formula	space group	system	functional	minimum direct CB1–CB2 splitting near the CBM (HSE06, up to 5 eV) [eV]
ThTeS	Pnma	carriers: electrons	HSE	0.76